DFT results

Zr3Pd2In in P4/mmm | r²SCAN | spectral reflectance R(λ) at 450 nm: 38 % | spectral reflectance R(λ) at 550 nm: 50 % | spectral reflectance R(λ) at 633 nm: 57 % | spectral reflectance R(λ) at 650 nm: 57 %
rhombohedral AlPSZn in No. 160 | r²SCAN | CBM effective mass: 0.38 mₑ
orthorhombic CSTi3 in No. 63 | r²SCAN | volume-normalised absorption cross-section of a small spherical particle in water over 400–700 nm: 17 μm²/μm³ | volume-normalised absorption cross-section of a small spherical particle in water over 700–1350 nm: 4.8 μm²/μm³
tetragonal Ba4Bi2S in No. 139 | r2SCAN+rVV10 (remark: has imaginary modes; without LO-TO splitting) | highest phonon wavenumber at q = 0 (without LO–TO splitting): 281 cm⁻¹
monoclinic Au2Cs3O4 in No. 5 | r²SCAN | volume per atom: 23.9 Å^3/atom
GaN, Sc–Sc defect pair (Sc_Ga–Sc_Ga) | HSE06 (remark: shallow levels aren't counted) | energetically favoured charge state throughout the gap: 0 e
orthorhombic CaCuLi3N2 in No. 74 | r2SCAN shifted to the HSE06 gap | RI at 589 nm (along a): 2.56 | b-axis refractive index at 589 nm: 2.57 | index of refraction along c at a wavelength of 589 nm: 2.56
orthorhombic BaLaMg4Pt2 in No. 38 | r²SCAN | ε1 at 633 nm: -4.5 | ε″(633 nm): 19